First-principles data

compound  space group  functional  reflection dip wavelength λ_dip [nm]  reflectance R(λ_dip) [%]
ZrZnIn  C2/m  r2SCAN meta-GGA  400  41
ordered YSn0.5Ge0.5  P21/m  r2SCAN meta-GGA  720  39
yttrium tritelluride (YTe3)  Cmcm  r2SCAN+rVV10  480  28
Fe3Co4Zn  P4/mmm  r2SCAN meta-GGA  490  54
Ta2Au  I4/mmm  r2SCAN meta-GGA  550  55
ordered Hf0.5Ti0.5Rh  Fm-3m  r2SCAN meta-GGA  570  31
Hf2ZrRh3  P4/mmm  r2SCAN meta-GGA  400  36